Simulation summary

Ba$_6$PtAg [#38]
functional: LDA
remark: doubtful: it relaxed to a cell whose proportions differ from the given one's by over 8%
density of states within about 0.2 eV of the Fermi level: 0.869 states/eV per atom

RuCoAl [Cmcm]
functional: r2SCAN+rVV10
density of states within about 0.2 eV of the Fermi level: 0.681 states/eV per atom
spin polarisation near the Fermi level: -42.83 %
largest spin moment on one atom: 1.972 μB

CaVNO$_2$ [#140]
functional: GAM
density of states within about 0.2 eV of the Fermi level: 0.185 states/eV per atom

Sr$_3$In$_2$Ge$_4$ [#12]
functional: r2SCAN
density of states within about 0.2 eV of the Fermi level: 0.080 states/eV per atom

TaCuGa$_2$ [#123]
functional: HSE06
density of states within about 0.2 eV of the Fermi level: 0.166 states/eV per atom
mean Fermi velocity: 9.672 10⁵ m/s

In$_3$Se$_2$S$_2$ [#12], under biaxial strain of -4.5% in the (001) plane
functional: HSE06
density of states within about 0.2 eV of the Fermi level: 0.176 states/eV per atom
energy relative to the unstrained cell: 32.85 meV/atom
mean in-plane stress, positive in tension: -5.050 GPa

FePd$_7$ [#225]
functional: HSE06
density of states within about 0.2 eV of the Fermi level: 0.463 states/eV per atom
spin polarisation near the Fermi level: -62.64 %
largest spin moment on one atom: 3.820 μB

TaCo$_2$Cu [#123]
functional: SCAN
density of states within about 0.2 eV of the Fermi level: 0.167 states/eV per atom
mean Fermi velocity: 4.404 10⁵ m/s

Ir$_2$PbGa$_2$ [#194]
functional: r2SCAN
density of states within about 0.2 eV of the Fermi level: 0.365 states/eV per atom
shear modulus (Hill average): 37.49 GPa
Young's modulus (Hill average): 102.7 GPa
elastic constant C11: 154.4 GPa
elastic constant C12: 110.2 GPa
elastic constant C13: 115.6 GPa

Nb$_3$Mo$_2$Al [#123]
functional: LDA
density of states within about 0.2 eV of the Fermi level: 0.617 states/eV per atom

PdTeSe [#156]
functional: WC
density of states within about 0.2 eV of the Fermi level: 0.439 states/eV per atom
mean Fermi velocity: 6.031 10⁵ m/s

BaAg$_2$AlS$_4$ [#121]
functional: r2SCAN
density of states within about 0.2 eV of the Fermi level: 0.389 states/eV per atom

Zr3Ir2RhGa3 [P-62m], (10-10) surface, 6.2 Å film
functional: HSE06
density of states within about 0.2 eV of the Fermi level: 0.680 states/eV per atom

MnFe$_6$Pd [#25]
functional: PBEsol
density of states within about 0.2 eV of the Fermi level: 1.141 states/eV per atom
spin polarisation near the Fermi level: 9.10 %
largest spin moment on one atom: 2.713 μB

TiWMoCo [#44]
functional: vdW-DF-cx
density of states within about 0.2 eV of the Fermi level: 0.991 states/eV per atom
mean Fermi velocity: 3.157 10⁵ m/s
spin polarisation near the Fermi level: 11.61 %
largest spin moment on one atom: 1.086 μB

(001)-oriented Zn$_2$ZrGe$_2$ surface [#63], 3.8 Å thick film
functional: r2SCAN+SOC
remark: doubtful
density of states within about 0.2 eV of the Fermi level: 0.437 states/eV per atom

BaHfBi$_2$ [#166]
functional: optB88-vdW
density of states within about 0.2 eV of the Fermi level: 0.235 states/eV per atom
mean Fermi velocity: 5.437 10⁵ m/s

Pb3GeO [Pm-3m]
functional: LAK
remark: doubtful
density of states within about 0.2 eV of the Fermi level: 0.232 states/eV per atom

FeZn2 [Cmcm]
functional: PBEsol
density of states within about 0.2 eV of the Fermi level: 0.391 states/eV per atom
spin polarisation near the Fermi level: -23.21 %
shear modulus (Hill average): 53.87 GPa
Young's modulus (Hill average): 141.7 GPa
largest spin moment on one atom: 2.302 μB
Poisson's ratio (Hill average): 0.315

Ta2GaSe2 [R-3m], +0.75% biaxial strain in the (0001) plane
functional: r2SCAN+D3(BJ)
density of states within about 0.2 eV of the Fermi level: 0.430 states/eV per atom
energy relative to the unstrained cell: 1.200 meV/atom
mean in-plane stress, positive in tension: 1.311 GPa

YZrPt2 [P4/mmm]
functional: LDA (VWN)
density of states within about 0.2 eV of the Fermi level: 0.894 states/eV per atom
mean Fermi velocity: 4.273 10⁵ m/s

Zr$_3$Sn [#221]
functional: rSCAN
density of states within about 0.2 eV of the Fermi level: 1.107 states/eV per atom
mean Fermi velocity: 3.077 10⁵ m/s

W$_3$SSe$_5$ [#156], lattice fixed to that of Zr$_3$SSe$_5$
functional: rev-vdW-DF2
density of states within about 0.2 eV of the Fermi level: 0.657 states/eV per atom

ordered W$_{0.5}$Mo$_{1.5}$Ta [#35]
functional: LDA (VWN)
density of states within about 0.2 eV of the Fermi level: 0.563 states/eV per atom